Li2CaMo6Se8 (P1) by r2SCAN -> net magnetic moment 0.00 μB/formula unit
Cs2HfI6 (P-3m1) by r2SCAN+rVV10 -> net magnetic moment 0.00 μB/formula unit
CoPtCu5 (Cm) by PBEsol (remark: another spin order may be lower) -> net magnetic moment 1.52 μB/formula unit
GdPb2Sn3 (P-42_1m) by PBE+U (remark: another spin order may be lower) -> net magnetic moment 7.57 μB/formula unit
NbFe2 (Fd-3m) by r2SCAN+rVV10 -> net magnetic moment 3.97 μB/formula unit
BaEu3Ti4O10 (I4/mmm) by r2SCAN (remark: another spin order may be lower) -> net magnetic moment 21.10 μB/formula unit
Ni2CoTe2 (Ibam) by r2SCAN -> net magnetic moment 0.00 μB/formula unit
In10Sn2O19 (Cmc2_1) by HSE06 -> net magnetic moment 0.00 μB/formula unit